Simulation summary

PET-MAD-S 1.6 (machine-learned potential) gives C15 TaV$_{2}$ ((111) plane strained biaxially by +1.6%, remaining dimensions unchanged) a lowest optical phonon at the zone centre (negative if imaginary) of 136.9 cm⁻¹.

SevenNet-l3i5 (machine-learned potential) gives WHfSi2 (space group Imm2) a lowest optical phonon at the zone centre (negative if imaginary) of -63.55 cm⁻¹.

hybrid DFT (HSE06) predicts that Ba2Au (space group P-3m1) has a lowest optical phonon at the zone centre (negative if imaginary) of 57.01 cm⁻¹.

hybrid DFT (HSE06) gives MgZrPd$_{2}$ (space group P6$_{3}$/mmc) a lowest optical phonon at the zone centre (negative if imaginary) of 66.30 cm⁻¹.